Simulation summary

According to r2SCAN+U, monoclinic ZnMnTi(PO₄)₃ (Cc, no. 9) has an elastic constant (C11) of 189 GPa, an elastic constant (C12) of 89.4 GPa, an elastic constant (C13) of 107 GPa, an elastic constant (C22) of 241 GPa, an elastic constant (C23) of 111 GPa and an elastic constant (C33) of 210 GPa.
At the r2SCAN+rVV10 level, cubic Cs₃Bi (Fm3̄m, no. 225) shows a nearest neighbours (Cs–Bi) of 3.99 Å and a nearest neighbours (Cs–Cs) of 3.99 Å.
At the r2SCAN level, trigonal YCo₂ZnGe₂ (P3̄m1, no. 164) shows a volume of 15.5 Å³/atom.
At the r2SCAN+rVV10 level, a neutral Cu vacancy (VCu) in monoclinic CuInTeS (Cc, no. 9) (Cu-rich) shows a formation energy of 0.41 eV.
At the r2SCAN level, cubic VCr (Pm3̄m, no. 221) shows a shear modulus of 67.7 GPa, a Young's modulus of 174 GPa, a Poisson ratio of 0.29, a density of 6.70 g/cm³, a hydrostatic bulk modulus of 136 GPa and a universal anisotropy index of 0.75.
According to r2SCAN, Fe (P63/mmc) has an interband ε2 (0.5 eV) of 53, an interband ε2 (0.75 eV) of 42, an interband ε2 (1 eV) of 23, an interband ε2 (1.25 eV) of 16, an interband ε2 (1.5 eV) of 16 and an interband ε2 (2 eV) of 17.
According to r2SCAN, trigonal BaZrWO₆ (P3̄1c, no. 163) (at 300 K) has a median free path (heat carriers) of 10 nm, a median speed (heat carriers) of 2.1 km/s and a median lifetime (heat carriers) of 5.0 ps.
According to PET-OMAD-S (machine-learned potential), a substitutional Cd impurity at the Cu site (CdCu) in orthorhombic Y₂ScNiCu₂Al₃ (Amm2, no. 38) (1 in 8) has a substitution energy of 0.27 eV.
According to r2SCAN, orthorhombic La₃Al₂Ge₃ (Cmcm, no. 63) has a nearest neighbours (Al–Ge) of 2.57 Å and a nearest neighbours (La–Ge) of 3.12 Å.
According to PBEsol+DMFT, the tetragonal Ca₂CuFeO₃Se(100) surface (P4/nmm, no. 129) (3.8 Å film) has a computed band gap of 1.52 eV.
According to r2SCAN, monoclinic Sc₂Cr₄Ga₃N₃ (C2/c, no. 15) has an electron density of states mass of 3.1 m_e, an effective density of conduction states at 300 K of 1.4e+20 per cm³, a distance to the next conduction band of its spin of 0.02 eV, a hole mass of 0.87 m_e, a hole density of states mass of 1.2 m_e and an effective density of valence states at 300 K of 3.3e+19 per cm³.
At the r2SCAN level, tetragonal SrPtZnAl₂ (I4mm, no. 107) shows a density of states within about 0.2 eV of the Fermi level of 0.497 states/eV per atom, a Drude plasma energy (mean over directions) of 5.555 eV, a Drude plasma energy (in the basal plane) of 6.008 eV, a Drude plasma energy (along c) of 4.513 eV, a resistivity times mean free path, ρλ (mean over directions) of 11.47 10⁻¹⁶ Ω m² and a resistivity times mean free path, ρλ (in the basal plane) of 9.733 10⁻¹⁶ Ω m².
According to HSE06, the N–Zn complex (NO–ZnSn) in rutile SnO₂ has a metastable transition level above valence band (-1/-2) of 2.09 eV and a metastable transition level below conduction band (-1/-2) of 0.75 eV.
At the r2SCAN+rVV10 level, Tl2InNpI6 (R3) shows a magnetisation of 0.10 T.
According to MS1, orthorhombic AgGaSe₂ (Pmn2₁, no. 31) (remark: doubtful: it includes the strain energy of another functional's geometry) has an energy relative to the I-42d order of 81.73 meV/atom.
At the N12-SX level, trigonal Sc₂HfRh₂ (P3̄m1, no. 164) shows a computed band gap of 0.00 eV.
According to r2SCAN+U shifted to the HSE06 gap, monoclinic CoP₂O₆ (C2/c, no. 15) has an onset of direct absorption at 1 per μm of 5.68 eV, a computed onset above band gap of 0.78 eV, an onset of direct absorption at 10 per μm of 8.11 eV, a direct absorption at 589 nm of 0.00 per μm and an efficiency of an ideal solar cell 0.5 μm thick by direct absorption of 0.0 %.
According to HSE06, Co on Cu's site in delafossite LaCuO2 (R-3m) has a transition level above valence band (+1/0) of 1.21 eV, a transition level below conduction band (+1/0) of 2.65 eV, a transition level above valence band (0/-2) of 3.78 eV and a transition level below conduction band (0/-2) of 0.09 eV.
According to r2SCAN+rVV10, the monoclinic InSbO₂F₄(010) surface (P2/c, no. 13) (remark: from the mean of two faces 2.2 eV apart) has a surface semilocal electron affinity of 6.06 eV and a surface semilocal ionisation energy of 8.25 eV.
At the r2SCAN level, hexagonal Ba₃MgSb₂O₉ (P6₃/mmc, no. 194) (at 600 K) shows a cubic forces at classical thermal displacements percent of harmonic of 22, a four phonon percent of heat carrying phonons scattering of 21 and a tunnelling percent of conductivity of 29.
At the r2SCAN+rVV10 level, rhombohedral K₃Sc₃USe₈ (R3̄m, no. 166) shows a hole mass (in the ab plane) of 0.76 m_e and a hole mass (along c) of 29 m_e.
At the r2SCAN+rVV10 level, tetragonal Pt₃Ge(101) grown on hexagonal Ru(0001) shows a work of separation of 4.37 J/m², a shortest distance across of 2.61 Å and a contact potential of 0.245 eV.
According to r2SCAN, Pd5AuAs2 (Immm) (remark: metallic, and in good metals electrons carry most of the heat) has a bulk over shear modulus of 5.33, a longitudinal sound speed of 4.04 km/s, a transverse sound speed of 1.57 km/s, a mean sound speed of 1.78 km/s, a Debye temperature of 208 K and a minimum lattice thermal conductivity of 0.62 W/(m K).
At the r2SCAN level, θ-CuGa₂ (P4/mmm, no. 123) shows a mean energy of a set of vacancies of 0.71 eV.